Calculated properties

With PBEsol, we obtain for tetragonal HfTa₂W₃C₆ in P4/mmm, no. 123 a lowest optical phonon at the zone centre (negative if imaginary) of 76.81 cm⁻¹.

Calculations on orthorhombic TaMo₅ in Cmmm, no. 65 with r²SCAN yield a lowest optical phonon at the zone centre (negative if imaginary) of 160.7 cm⁻¹.

With GFN1-xTB (tight binding), we obtain for orthorhombic In₃PAs₂ in Imm2, no. 44 a lowest optical phonon at the zone centre (negative if imaginary) of 26.27 cm⁻¹.

With HSE06, we obtain for SnSiC in P-3m1 (-3% uniaxial strain along [1-100]) a lowest optical phonon at the zone centre (negative if imaginary) of 80.94 cm⁻¹.